First-principles data

1. triclinic Au₂BaSiSe₃S (P1): DFT (r2SCAN) NLO coefficient d_powder 9.72 pm/V, maximum SHG coefficient d for parallel pump and harmonic polarizations 16.6 pm/V, Miller's rule coefficient Δ 0.055 pm/V
2. orthorhombic RuSbAs (Pmn2₁): DFT (r2SCAN) NLO coefficient d_powder 145 pm/V, maximum SHG coefficient d for parallel pump and harmonic polarizations 226 pm/V, Miller's rule coefficient Δ 0.017 pm/V